Simulation summary

According to DFT-r2SCAN, Sc2MgHf2 (P-3m1) has a convex hull distance ΔE_hull of 32 meV per atom, an E_coh per atom of 4.49 eV per atom, a DOS(E_F) of 0.65 per eV per atom, a γ_bare of 7.65 mJ/(mol K²), a mass per unit volume of 6.67 g/cm³ and a ΔH_f (incl. SOC) of 0.010 eV per atom.
According to r2SCAN+rVV10, FrKTe4 (P4/mmm) has a convex hull distance ΔE_hull of 65 meV per atom, a DOS(E_F) of 0.27 per eV per atom, a γ_bare of 3.84 mJ/(mol K²), a mass per unit volume of 5.30 g/cm³ and a ΔH_f (incl. SOC) of -0.666 eV per atom.
At the DFT-r2SCAN level, YbMg2Cu9 (P6_3/mmc) shows a convex hull distance ΔE_hull of 0.0 meV per atom, an E_coh per atom of 3.53 eV per atom, a DOS(E_F) of 0.42 per eV per atom, a γ_bare of 11.8 mJ/(mol K²), a mass per unit volume of 7.73 g/cm³ and a ΔH_f (incl. SOC) of -0.160 eV per atom.
According to DFT-r2SCAN, Ca3CuON2 (P4/mmm) has a convex hull distance ΔE_hull of 28 meV per atom, an E_coh per atom of 4.64 eV per atom, a DOS(E_F) of 0.29 per eV per atom, a γ_bare of 4.83 mJ/(mol K²) and a mass per unit volume of 3.64 g/cm³.
At the DFT-r2SCAN level, La4PdS7 (C2/m) shows a convex hull distance ΔE_hull of 88 meV per atom, an E_coh per atom of 5.46 eV per atom, a DOS(E_F) of 0.13 per eV per atom, a γ_bare of 3.7 mJ/(mol K²) and a mass per unit volume of 4.92 g/cm³.
At the DFT-r2SCAN level, Sc12Co6Pt (Im-3) shows a convex hull distance ΔE_hull of 94 meV per atom, an E_coh per atom of 4.59 eV per atom, a DOS(E_F) of 0.80 per eV per atom, a γ_bare of 35.9 mJ/(mol K²), a mass per unit volume of 5.15 g/cm³ and a ΔH_f (incl. SOC) of -0.258 eV per atom.
At the DFT-r2SCAN level, LaFeGeSi (P2_1/m) shows a convex hull distance ΔE_hull of 15 meV per atom, an E_coh per atom of 4.89 eV per atom, a DOS(E_F) of 0.38 per eV per atom, a γ_bare of 3.60 mJ/(mol K²) and a mass per unit volume of 6.43 g/cm³.
According to DFT-r2SCAN, La3InSn2 (Pnma) has a convex hull distance ΔE_hull of 78 meV per atom, an E_coh per atom of 4.24 eV per atom, a DOS(E_F) of 0.52 per eV per atom, a γ_bare of 7.32 mJ/(mol K²), a mass per unit volume of 6.53 g/cm³ and a ΔH_f (incl. SOC) of -0.793 eV per atom.